DFT results

r²SCAN gives triclinic YbPt(CO3)2 [P-1] an E above hull of 137 meV per atom, an energy of cohesion of 5.64 eV per atom, an electronic DOS g(EF) of 0.48 per eV per atom, a Sommerfeld parameter γ from the bare DOS at EF of 11.4 mJ/(mol K²), a crystal density of 6.54 g/cc and an energy of formation including the spin-orbit interaction of -1.638 eV per atom. r²SCAN gives rhombohedral LaCo3 [R-3m] an E above hull of 0.0 meV per atom, an energy of cohesion of 4.56 eV per atom, an electronic DOS g(EF) of 0.81 per eV per atom, a Sommerfeld parameter γ from the bare DOS at EF of 7.60 mJ/(mol K²) and a crystal density of 7.24 g/cc. r2SCAN+rVV10 predicts that GdYC2I2 [Cm] has an E above hull of 0.0 meV per atom, an energy of cohesion of 5.54 eV per atom, an electronic DOS g(EF) of 0.27 per eV per atom, a Sommerfeld parameter γ from the bare DOS at EF of 3.84 mJ/(mol K²), a crystal density of 5.84 g/cc and an energy of formation including the spin-orbit interaction of -1.042 eV per atom. r2SCAN+rVV10 gives Mn2VS6 [C2/m] an E above hull of 35 meV per atom, an energy of cohesion of 4.22 eV per atom, an electronic DOS g(EF) of 0.43 per eV per atom, a Sommerfeld parameter γ from the bare DOS at EF of 9.18 mJ/(mol K²) and a crystal density of 3.59 g/cc.